Calculated properties

PBEsol predicts that silicon carbide (SiC) (space group Imm2, no. 44) has a volume of the unit cell of 126.8 Å³ and a number of atoms in the cell of 12.
MACE-MPA-0 (machine-learned potential) gives Y3Co2Sn3 (space group C2/m, no. 12) a volume of the unit cell (16 atoms) of 358.9 Å³.
r2SCAN predicts that KZn3InO5 (space group R3m, no. 160) has a volume of the unit cell (hexagonal axes) of 386.1 Å³, a number of formula units Z of 3 and a volume per atom of 12.87 Å³.
r²SCAN+rVV10 predicts that Na2MnTi2Te6 (space group C2/m, no. 12) has a volume of the unit cell of 623.5 Å³, a number of atoms in the cell of 22 and a volume per atom of 28.34 Å³.
optB88-vdW predicts that Y3AuAl3Ge2 (space group P-62m, no. 189) has a volume of the unit cell of 184.8 Å³ and a number of formula units Z of 1.
r²SCAN+rVV10 gives Sn2SbO6 (space group P-1) a volume of the unit cell of 446.8 Å³ and a number of formula units Z of 4.
AM05 gives Na (space group Im-3m) a volume of the unit cell of 74.38 Å³ and a number of atoms in the cell of 2.
r2SCAN gives CuAl2Se4 (space group P-42m, no. 111) a volume of the unit cell of 163.7 Å³ and a number of atoms in the cell of 7.
SevenNet-l3i5 (machine-learned potential) gives CaIrRhO6 (space group P-31m, no. 162) a volume of the unit cell of 236.0 Å³ and a number of formula units Z of 2.
HSE06 predicts that Nb2Mo3Si (space group Cmmm) has a volume of the unit cell (12 atoms) of 187.7 Å³.
PET-OMat-S (machine-learned potential) predicts that Y2AuAg (space group Amm2, no. 38) has a volume of the unit cell (Z = 2) of 195.0 Å³.
BEEF-vdW gives palladium iodate (Pd(IO3)2) (space group Pbca, no. 61) a volume of the unit cell (Z = 4) of 636.8 Å³.
PET-OMat-S+D3(BJ) (machine-learned potential) predicts that ordered Sc0.5Al0.5N (space group P3m1, no. 156) has a volume of the unit cell (4 atoms) of 49.19 Å³ and a volume per atom of 12.30 Å³.
r2SCAN predicts that Mn2Fe3Ge3 (space group Cmcm, no. 63) has a volume of the unit cell (Z = 4) of 425.3 Å³ and a volume per atom of 13.29 Å³.
SevenNet-l3i5 (machine-learned potential) gives MgSn2ZnO4 (space group P3m1, no. 156) a volume of the unit cell of 126.4 Å³, a number of atoms in the cell of 8 and a volume per atom of 15.80 Å³.
EAM (force field) gives CuAl3 (space group Pm-3m, no. 221) a volume of the unit cell (4 atoms) of 62.25 Å³.